CdGe₂P₄Zn in I4̄ by r2SCAN (remark: signs depend on the cell's orientation) => piezoelectric stress coefficient (e14) 0.03 C/m², piezoelectric stress coefficient (e15) 0.00 C/m², piezoelectric stress coefficient (e31) -0.01 C/m², piezoelectric stress coefficient (e36) -0.09 C/m²
BeLiSb in P6₃mc by r2SCAN (remark: signs depend on the cell's orientation) => piezoelectric stress coefficient (e15) 0.02 C/m², piezoelectric stress coefficient (e31) -0.30 C/m², piezoelectric stress coefficient (e33) 0.77 C/m²
P₂S₆V in P1 by r²SCAN+rVV10 and HSE06 (remark: signs depend on the cell's orientation) => piezoelectric stress coefficient (e31) 0.00 C/m², piezoelectric stress coefficient (e32) -0.01 C/m², piezoelectric stress coefficient (e33) 0.03 C/m², piezoelectric stress coefficient (e34) 0.01 C/m², piezoelectric stress coefficient (e35) 0.01 C/m², piezoelectric stress coefficient (e36) -0.08 C/m²
As₂InO₈Sc in I4̄m2 by r2SCAN (remark: signs depend on the cell's orientation) => piezoelectric stress coefficient (e15) -0.27 C/m², piezoelectric stress coefficient (e31) 0.07 C/m²
MgZn3W4O16 in P2 by r2SCAN (remark: signs depend on the cell's orientation) => piezoelectric stress coefficient (e34) -0.19 C/m², piezoelectric stress coefficient (e36) -0.04 C/m²
GaSe2 in P1 by r²SCAN+rVV10 and r²SCAN (remark: signs depend on the cell's orientation) => piezoelectric stress coefficient (e31) -0.16 C/m², piezoelectric stress coefficient (e32) -0.68 C/m², piezoelectric stress coefficient (e33) -0.33 C/m², piezoelectric stress coefficient (e34) 0.21 C/m², piezoelectric stress coefficient (e35) 0.08 C/m², piezoelectric stress coefficient (e36) -0.16 C/m²
CaFeO2 in P-421m by r²SCAN+U and HSE06 (remark: signs depend on the cell's orientation) => piezoelectric stress coefficient (e14) 0.57 C/m², piezoelectric stress coefficient (e36) 0.45 C/m²
La3Si2O7Cl3 in P21 by r2SCAN (remark: signs depend on the cell's orientation) => piezoelectric stress coefficient (e34) -0.27 C/m², piezoelectric stress coefficient (e36) 0.16 C/m²
BeMgSe₂ in Cm by r2SCAN (remark: signs depend on the cell's orientation) => piezoelectric stress coefficient (e31) -0.04 C/m², piezoelectric stress coefficient (e32) 0.02 C/m², piezoelectric stress coefficient (e33) -0.02 C/m², piezoelectric stress coefficient (e35) -0.03 C/m²
CdZnTe2 in P-4m2 by r²SCAN+rVV10 and r²SCAN (remark: signs depend on the cell's orientation) => piezoelectric stress coefficient (e15) -0.04 C/m², piezoelectric stress coefficient (e31) -0.02 C/m²
AlCuGeTe₄ in I4̄ by r²SCAN+rVV10 and r²SCAN (remark: signs depend on the cell's orientation) => piezoelectric stress coefficient (e14) -0.03 C/m², piezoelectric stress coefficient (e15) 0.12 C/m², piezoelectric stress coefficient (e31) 0.11 C/m², piezoelectric stress coefficient (e36) -0.14 C/m²
La₃N₃O₂Si in Fmm2 by r2SCAN (remark: signs depend on the cell's orientation) => piezoelectric stress coefficient (e15) 0.05 C/m², piezoelectric stress coefficient (e24) -1.69 C/m², piezoelectric stress coefficient (e31) -0.82 C/m², piezoelectric stress coefficient (e32) -0.97 C/m², piezoelectric stress coefficient (e33) -1.98 C/m²